Calculated properties

At the DFT-r2SCAN level, IrLa2 in Cmc21 shows a unit cell volume of 351.7 Å³, a number of atoms in the cell of 12 and a volume per atom of 29.31 Å³.

According to r2SCAN+rVV10, Bi5Sn3Tb in P4/nmm has a unit cell volume (18 atoms) of 561.6 Å³ and a volume per atom of 31.20 Å³.

According to LAK, BiTl2YSe2S2 in P2/m has a unit cell volume of 240.5 Å³, a number of formula units Z of 1 and a volume per atom of 30.06 Å³.

According to r2SCAN+U, Ti5Be4B8O26 in I-4 has a unit cell volume (86 atoms) of 708.6 Å³.

At the DFT-PBE level, Rb3Cs3Br4Cl2 in C2/m shows a unit cell volume (24 atoms) of 1074 Å³.

According to DFT-PBEsol, HgPb3SSe3 in Cm has a unit cell volume (Z = 2) of 443.8 Å³.

According to DFT-r2SCAN, V2Fe3IrBe2 in Pn-3m has a unit cell volume of 173.3 Å³, a number of formula units Z of 2 and a volume per atom of 10.83 Å³.

At the DFT-r2SCAN level, AgMo3 in Pm-3m shows a unit cell volume (Z = 1) of 62.79 Å³.

At the r2SCAN+rVV10 level, Cs2MnS2 in Ibam shows a unit cell volume of 638.2 Å³ and a number of atoms in the cell of 20.

According to PET-OMat-S (machine-learned potential), MnInO3 in Pnma has a unit cell volume (Z = 4) of 227.2 Å³.

According to vdW-DF-cx, L10 IrTi has a unit cell volume of 29.45 Å³ and a number of formula units Z of 1.

At the r2SCAN+SOC level, TiTaNbAl5 in P4/mmm shows a unit cell volume (8 atoms) of 128.9 Å³.

According to DFT (LDA), InScS2 in R3m has a unit cell volume (hexagonal axes, Z = 3) of 248.6 Å³.

According to DFT-PBEsol, NiCoW2 in Pmmm has a unit cell volume of 51.30 Å³ and a number of atoms in the cell of 4.

At the optPBE-vdW level, GeO2 in Fm-3m shows a unit cell volume of 113.6 Å³ and a number of formula units Z of 4.

At the PBE+U level, RuGd2LiO6 in P21/c shows a unit cell volume of 237.0 Å³, a number of formula units Z of 2 and a volume per atom of 11.85 Å³.

According to DFT-r2SCAN, NiCaH3 in Pm-3m has a unit cell volume (5 atoms) of 42.85 Å³.

At the PET-MAD-S 1.6 (machine-learned potential) level, PtPdF8 in C2 shows a unit cell volume of 254.5 Å³ and a number of atoms in the cell of 20.

At the EAM (force field) level, PdCo3Fe in Imm2 shows a unit cell volume of 120.8 Å³ and a number of atoms in the cell of 10.

At the DFT-r2SCAN level, Al2RhRu2Ta in P4mm shows a unit cell volume (6 atoms) of 85.47 Å³.

According to DFT-PBEsol, PdIr4Nb5 in P4/mmm has a unit cell volume (Z = 1) of 156.1 Å³.

At the rVV10 level, OI2 in I41/amd shows a unit cell volume (Z = 8) of 641.5 Å³.

According to PBE+D3(BJ), LiH2N in P42/ncm has a unit cell volume (Z = 4) of 111.4 Å³.

At the PET-OMat-S (machine-learned potential) level, MnLi2O3 in C2/m (remark: not the ground state) shows a unit cell volume (24 atoms) of 295.1 Å³.